DFT results

r2SCAN+rVV10 predicts that K₄La₃CeTe₈ (space group R3̄m) has an E_hull of 0.0 meV atom⁻¹, an atomisation energy per atom of 4.27 eV atom⁻¹, a volumetric mass density of 4.71 g/cm3 and an energy of formation including the spin-orbit interaction of -1.719 eV atom⁻¹.